Simulation summary

At the r2SCAN+SOC level, Ta2V3Co (space group R-3m) shows a MAE/V of 2.31 MJ/m³, a magnetic anisotropy energy (MAE) of 1.2 meV per magnetic atom, an anisotropy field Ba of 27 T, a hardness parameter κ of 8.06, a theoretical (BH)_max of 9 kJ/m³ and a total spin magnetisation (μ₀M_spin) of 0.21 T.
At the r2SCAN+SOC level, MnPd4Au4 (space group I4/mmm) shows a MAE/V of -0.55 MJ/m³, a magnetic anisotropy energy (MAE) of -0.49 meV per magnetic atom and a total spin magnetisation (μ₀M_spin) of 0.38 T.
At the r2SCAN+SOC level, VCoPt (space group Cmcm) shows a MAE/V of 8.26 MJ/m³ and a magnetic anisotropy energy (MAE) of 1.0 meV per magnetic atom.
According to r2SCAN+SOC, Pd2MnSi (space group Cmcm) has a MAE/V of 0.33 MJ/m³, a magnetic anisotropy energy (MAE) of 0.12 meV per magnetic atom, an anisotropy field Ba of 0.98 T, a hardness parameter κ of 0.76, a theoretical (BH)_max of 145 kJ/m³ and a total spin magnetisation (μ₀M_spin) of 0.85 T.